DFT results

At the r²SCAN with HSE06 band edges level, Cl on S's site in RhSnS (P21/c) (remark: further charges may be stable) shows a zero-phonon line for electron capture in charge state +1 of 0.33 eV, a Franck–Condon relaxation energy on electron trapping by the +1 charge state of 0.11 eV, an average vibrational quantum for electron capture by a centre of charge +1 of 27 meV, a lower bound on the electron–phonon coupling strength (Huang–Rhys S) for electron capture at defect charge +1 of 4.2, a classical activation energy for non-radiative electron capture by a centre of charge +1 of 0.11 eV and a free-to-bound emission peak (radiative electron capture, initial q = +1) of 0.22 eV. At the r²SCAN+rVV10 with HSE06 band edges level, H in an interstitial position (H_i) in MgBeSn2As4 (I-4) shows a zero-phonon line for electron capture in charge state 0 of 0.66 eV, a Franck–Condon relaxation energy on electron trapping by the 0 charge state of 0.54 eV, an average vibrational quantum for electron capture by a centre of charge 0 of 51 meV and a classical activation energy for non-radiative electron capture by a centre of charge 0 of 0.01 eV. According to HSE, Cr on In's site in In6WO12 (R-3) (remark: further charges may be stable) has a zero-phonon line for electron capture in charge state +1 of 2.06 eV, a Franck–Condon relaxation energy on electron trapping by the +1 charge state of 1.65 eV, an average vibrational quantum for electron capture by a centre of charge +1 of 68 meV, a lower bound on the electron–phonon coupling strength (Huang–Rhys S) for electron capture at defect charge +1 of 24.3 and a classical activation energy for non-radiative electron capture by a centre of charge +1 of 0.03 eV. According to r²SCAN with HSE06 band edges, F on S's site in ErCuS2 (Pnma) (site 4c at 0.3 0.25 0.26) has a ZPL for capture of a valence-band hole (initial charge state -1) of 2.13 eV, an E_rel (h⁺ capture at q = -1) of 0.69 eV, a mean phonon energy ħω for hole capture at q = -1 of 24 meV, a HR factor S, lower limit (h⁺ capture, charge state -1) of 29.1, a classical barrier height E_b for nonradiative h⁺ capture at q = -1 of 0.74 eV and an emission peak energy for radiative hole capture in charge state -1 of 1.43 eV.